{"compound": "Ta2Ti2CrVC6", "space_group": "C2, No. 5", "method": "PET-OMat-S (machine-learned potential)", "remark": "doubtful: the cell and its end members may not have kept one structure", "E_mix (ref. VTiTaC3 and CrTiTaC3, both Imm2) [meV atom⁻¹]": 0.093}
{"compound": "Mo6VTa", "space_group": "P4/mmm, No. 123", "method": "r2SCAN meta-GGA", "mean atomic volume [A^3/atom]": 15.6}
{"compound": "As2TeSe2", "space_group": "C2/m, No. 12", "system": "mobile electrons", "method": "r²SCAN + SOC", "remark": "The undoped crystal's own electrons and holes change the coefficient by 10 μV/K or more up to 10¹⁹ per cm³ at 900 K, and the second set's often at heavier doping and lower temperature too. Those values hang on the gap, and on giving electrons and holes the same relaxation time. r2SCAN usually makes a gap too narrow. HSE06 gives these bands a gap of 0.91 eV", "900 K Seebeck coefficient when doped to 1e+18 carriers per cubic centimeter [μV K⁻¹]": -335, "900 K Seebeck coefficient when doped to 1e+19 carriers per cubic centimeter [μV K⁻¹]": -355, "900 K Seebeck coefficient when doped to 1e+20 carriers per cubic centimeter [μV K⁻¹]": -191, "900 K Seebeck coefficient when doped to 1e+21 carriers per cubic centimeter [μV K⁻¹]": -99}
{"compound": "NpMnTlCl6", "space_group": "P-31c, No. 163", "method": "r²SCAN+U+rVV10 shifted to the HSE06 gap", "long-wavelength refractive index": 1.77, "high-frequency dielectric constant": 3.13, "refractive index at 589 nm": 1.80, "birefringence in the long-wavelength limit": 0.042, "589 nm birefringence": 0.050, "V-number": 34}
{"compound": "PtAgAu6", "space_group": "P4/mmm", "method": "r2SCAN meta-GGA", "mean atomic volume [A^3/atom]": 17.2}
{"compound": "Sc2SrSe4", "space_group": "Fd-3m, No. 227", "method": "full matrix elements in PBEsol, on HSE06's bands", "hole mobility μh (full matrix elements) [cm² V⁻¹ s⁻¹]": 3}
{"compound": "Ga2Al2GeO8", "space_group": "C2/m", "method": "r2SCAN meta-GGA", "number of 4s electrons per germanium atom in filled states": 0.6, "centre of gravity of the occupied Ge 4s states with respect to the top of the valence band [eV]": -7.74, "number of 4p electrons per germanium atom in filled states": 1.0, "centre of gravity of the occupied Ge 4p states with respect to the top of the valence band [eV]": -4.53, "number of 2p electrons per oxygen atom in filled states": 5.0, "centre of gravity of the occupied O 2p states with respect to the top of the valence band [eV]": -2.79}
{"compound": "Pb4TiO6", "space_group": "Cc", "method": "r²SCAN + SOC", "SOC-induced valence-band spin splitting [meV]": 16, "CB spin splitting [meV]": 170, "spin-splitting coefficient α for conduction electrons [eV Å]": 0.76}
{"compound": "AmBa2K3O6", "space_group": "C2/m, No. 12", "method": "r2SCAN meta-GGA", "theoretical smallest direct band-gap energy Eg,dir [eV]": 1.33, "theoretical electronic band gap Eg with SOC included [eV]": 1.13}
{"compound": "Ag2BaGeSe3S", "space_group": "P1, No. 1", "method": "r²SCAN+rVV10 shifted to the HSE06 gap", "long-wavelength refractive index": 2.59, "high-frequency dielectric constant": 6.70, "refractive index at 589 nm": 2.83, "birefringence in the long-wavelength limit": 0.176, "589 nm birefringence": 0.246, "threshold energy for direct absorption of 1 per micrometer [eV]": 2.41}
{"compound": "SrLiN", "space_group": "Pnma, No. 62", "method": "r2SCAN meta-GGA", "lithium electric field gradient (Vzz) [×10²¹ V/m²]": 0.41, "η of the EFG at Li": 0.08, "modulus of the lithium nuclear quadrupole coupling e²Qq/h [MHz]": 0.399, "highest zero-field quadrupole resonance frequency of the Li nuclei [MHz]": 0.200, "strontium electric field gradient (Vzz) [×10²¹ V/m²]": -7.95, "η of the EFG at Sr": 0.39}
{"compound": "RuCrZrV", "space_group": "P4mm, No. 99", "system": "at the lattice parameters of TaZrCrRu", "method": "r2SCAN meta-GGA", "remark": "doubtful", "wavenumber of the lowest-lying optical phonon at the Brillouin zone centre (negative if imaginary) [cm⁻¹]": 111.6}
{"compound": "IrRhAs6", "space_group": "C2/m, No. 12", "method": "r2SCAN meta-GGA", "rhodium electric field gradient (Vzz) [×10²¹ V/m²]": -1.99}
{"compound": "K2BaOsO4", "space_group": "I-4m2", "method": "r2SCAN meta-GGA", "distance between the nearest osmium and oxygen atoms [Å]": 1.89, "distance between the nearest potassium and oxygen atoms [Å]": 2.56, "distance between the nearest barium and oxygen atoms [Å]": 2.87}
{"compound": "GaThO", "space_group": "Cmcm", "method": "DFT (PBEsol)", "theoretical density [g/cm³]": 9.46, "ΔE vs. competing phases [meV atom⁻¹]": 163, "electronic density of states at the Fermi level N(EF) [per eV per atom]": 0.53}
{"compound": "Mg4Ba2Ge3Si", "space_group": "P-4m2, No. 115", "method": "r2SCAN meta-GGA", "interband part of Im ε(ω) at a photon energy of 0.5 eV": 23, "interband part of Im ε(ω) at a photon energy of 0.75 eV": 11, "interband part of Im ε(ω) at a photon energy of 1 eV": 6.8, "interband part of Im ε(ω) at a photon energy of 1.25 eV": 5.1, "interband part of Im ε(ω) at a photon energy of 1.5 eV": 5.2, "interband part of Im ε(ω) at a photon energy of 2 eV": 9.7}